First-principles data

[HSE06+BSE] SrSnF6 (space group P312), +1.8% shear strain between [11-20] and [1-100]: binding energy of the lowest Q = 0 exciton = 2.877 eV, lowest dipole-allowed exciton energy = 5.577 eV, RI at 589 nm (incl. excitons) = 1.483
[vdW-DF-cx] Mg2CoRhSi (space group Pmc2_1) (remark: doubtful: it includes the strain energy of another functional's geometry): E_mix (ref. Mg2Co2Si and Mg2Rh2Si, both P4/mbm) = -0.327 meV/atom
[r²SCAN shifted to the HSE06 gap] CsTh2(PO4)3 (space group C2/c): long-wavelength refractive index = 1.74, ion-clamped dielectric constant = 3.01, index of refraction at 589 nm = 1.75, Δn (long-wavelength limit) = 0.041, Δn(589 nm) = 0.042, V_d = 69
[DFT (r2SCAN)] CaLa4Ag5 (space group P4/mmm): resistivity–mean free path product along the worst axis = 20.5 ×10⁻¹⁶ Ω m²